Simulation summary

PBE run on aluminum tantalate [Cmmm], +5.4% shear strain between [100] and [001] finished: lowest optical phonon at the zone centre (negative if imaginary) = 89.79 cm⁻¹